Calculated properties

crystal & space group & case & theory & result \\
\hline
moganite (SiO$_2$) & - & O$_{i}$ & r2SCAN with HSE06 band edges & zero-phonon line for electron capture in charge state 0 3.98 eV \\
triclinic ordered In$_{0.25}$Ga$_{0.625}$Al$_{0.125}$ & #2 & - & DFT-r2SCAN & ⟨q$_{Bader}$⟩(In) 0.22 e; ⟨q$_{Bader}$⟩(Ga) -0.28 e; ⟨q$_{Bader}$⟩(Al) 0.93 e \\